Computed values

At the DFT-r2SCAN level, Ca2Ag2Zn [P4/mbm] shows a field gradient Vzz (Ca) of 1.46 ×10²¹ V/m², a field gradient's asymmetry (Ca) of 0.00, a quadrupole coupling size (Ca) of 1.44 MHz, a highest NQR line (Ca) of 0.309 MHz, a field gradient Vzz (Ag) of 6.26 ×10²¹ V/m² and a field gradient's asymmetry (Ag) of 0.39.

At the DFT-r2SCAN level, hafnium zirconium lanthanum oxide glass (Zr/(Hf+Zr+La) = 0.21, La/(Hf+Zr+La) = 0.18) (remark: a learned potential made the glass) shows a static dielectric constant of 22.420.

At the DFT-HSE06 level, the point defect Bi_Si in Si2N2O glass (mean over sites) (remark: this method missed its lab check in oxides; a learned potential made the glass; only 2 of 6 sites gave a value) shows a vertical level above valence band (charge 0 to +1) of 0.36 eV and a vertical level below conduction band (charge 0 to +1) of 4.26 eV.

At the r2SCAN+rVV10 with HSE06 band edges level, Ag2ZnSnS4(001) on a WO3(001) substrate shows a valence offset (film less substrate) of 1.71 eV and a conduction offset (film less substrate) of 1.38 eV.

At the DD-RSH-CAM level, the point defect P_S in 1T-ZrS2 (remark: further charges may be stable) shows a transition level above valence band (+3/-1) of 1.18 eV and a transition level below conduction band (+3/-1) of 0.67 eV.

At the DFT-HSE06 level, the XPS Cu 2p3/2 signal of spinel CuV2S4 shows a binding energy from the Fermi level of 928.35 eV.

At the r2SCAN+rVV10 level, HfZr3Bi4 [Pmmn] shows an electrons per atom (filled shells, Bi 6p) of 3.5 and a band centre from the Fermi level (filled shells, Bi 6p) of -2.87 eV.

At the r2SCAN with HSE06 band edges level, a Re2P/Si(110) Schottky junction (remark: this method failed its lab check) shows an electron barrier of 0.52 eV and a hole barrier of 0.60 eV.

At the r2SCAN+rVV10 level, K2Pd3Se4 [Fddd] shows a mean electron effective mass of 0.75 electron masses.

According to DFT-r2SCAN, Zr4AlC2Se [P-6m2] has a resistivity times mean free path along worst axis of 66.4 ×10⁻¹⁶ Ω m².

According to DFT-r2SCAN, SrYAgSeS2 [Cmcm] has an energy above hull of 70 meV/atom, a cohesive energy of 4.66 eV/atom and a density of 4.85 g/cm³.

According to DFT-r2SCAN, the (001) surface of BiTeS [C2/m] (5.6 Å film) has a calculated smallest direct gap of 1.081 eV.

According to DFT-r2SCAN, Ag2ScInO4 [P-3m1] (at 600 K) has a cubic forces at classical thermal displacements percent of harmonic of 28, a four phonon percent of heat carrying phonons scattering of 18 and a tunnelling percent of conductivity of 4.

At the DFT-HSE06 level, the neutral point defect Si_Co (next to 2 Hf and 6 Si) in Hf3Co2Ni2Si5 [Pmm2] (24-atom cell) shows a density of states within about 0.4 eV of the Fermi level of 0.178 states/eV per atom.

According to DFT-r2SCAN, IrAuSn2 [P-3m1] has an interband ε2 (0.5 eV) of 22, an interband ε2 (0.75 eV) of 19, an interband ε2 (1 eV) of 19, an interband ε2 (1.25 eV) of 20, an interband ε2 (1.5 eV) of 22 and an interband ε2 (2 eV) of 16.

According to r2SCAN, Reuss's bound at 300 K, Sc2Hf2N3 [C2/m] has a Reuss bulk modulus at 300 K by r2SCAN of 182.7 GPa.

According to WC, InNbO4 [P2/c] (-1.6% uniaxial strain along [100]) has a calculated band gap of 3.1 eV.

At the DFT-HSE06 level, NaVCl4 [C2/c] shows a calculated least direct gap of 2.69 eV.

At the DFT-r2SCAN level, Ca4As2N [I4/mmm] shows a wavelength (dip in reflectance) of 700 nm and a reflectance (dip in reflectance) of 2 %.

According to DFT-HSE06, CsRb2LaCl6 [R3] has a calculated least direct gap of 6.63 eV and a calculated band gap with spin-orbit coupling of 6.45 eV.

According to PET-OMat-S (machine-learned potential), Ta2Mo2CN [Imm2] has a shear modulus (Hill average) of 95.56 GPa, a Young's modulus (Hill average) of 251.0 GPa, a Poisson's ratio (Hill average) of 0.313, a longitudinal speed of sound in a polycrystal of 5.355 km/s, a transverse speed of sound in a polycrystal of 2.792 km/s and an elastic Debye temperature of 394.6 K.

According to r2SCAN+U, Na3LiPu2O6 [C2/m] has a nearest neighbours (Pu–O) of 2.23 Å, a nearest neighbours (Li–O) of 2.37 Å and a nearest neighbours (Na–O) of 2.41 Å.

At the DFT-r2SCAN level, hexagonal CaAl2O4 shows a largest longitudinal e of 0.61 C/m², a largest longitudinal d of 5.6 pC/N, a largest shear d of 11.3 pC/N, a size of hydrostatic d of 4.7 pC/N, a largest longitudinal g of 69.0 mV m/N and a largest thickness coupling k2 of 3.6 %.

At the DFT-r2SCAN level, a (010) slab of MgNi2O3(O2) [Cmcm] (MgO2-terminated, with O beneath) shows a moment within spheres of topmost atoms (O) of 0.44 μB and a moment within spheres of topmost atoms (Ni) of 1.30 μB.

According to DFT-r2SCAN, Zr2Ru12Si7 [P-6] has a mean interband ε2 from 800 to 2500 nm of 46.

According to DFT-r2SCAN, BaMgSi [Pnma] has a mean electron effective mass of 0.61 electron masses.

According to DFT-r2SCAN, Sr3Ta4O12F2 [R-3m] has a gap slope with pressure of 23.8 meV/GPa, a calculated gap slope with log volume of -3.47 eV, a calculated least direct gap slope with log volume of -3.48 eV and a hydrostatic bulk modulus of 145 GPa.

At the DFT-r2SCAN level, NbIr4Al5 [P4/mmm] shows a reflectance (450 nm) of 42 %, a reflectance (550 nm) of 48 %, a reflectance (633 nm) of 52 % and a reflectance (650 nm) of 53 %.

At the r2SCAN+rVV10 level, Bi8Se9 [R-3m] shows a mean on site force constant (Bi) of 84 N/m and a mean on site force constant (Se) of 70 N/m.

According to DFT-r2SCAN, La7Ni3 [P6_3mc] has a width of hyperbolic range of 0.00 eV and a mean interband ε2 from 800 to 2500 nm of 59.

At the DFT-r2SCAN level, IrCu4Zn4 [I4/mmm] shows a colour CIELAB (L*) of 85, a colour CIELAB (a*) of -2, a colour CIELAB (b*) of 8 and a colour CIELAB (C*) of 8.

At the DFT-r2SCAN level, La2YbS4 [I-42d] shows a mean Bader basin volume (La) of 20.2 Å³, a mean Bader basin volume (Yb) of 16.1 Å³ and a mean Bader basin volume (S) of 26.5 Å³.